DFT results

According to r²SCAN+rVV10, CsPuCl6 (No. 12) has a volume of 33.5 Å³ per atom.

According to r²SCAN+U, La3NiAl2O9 (No. 164) has a volume of 11.0 Å³ per atom.

At the DFT (PBEsol) level, Pb3WO6 (Fm-3m) (at 3 GPa) shows a volume of 15.3 Å³ per atom.

At the DFT (r2SCAN) level, LiVSeS (No. 186) shows a volume of 16.4 Å³ per atom.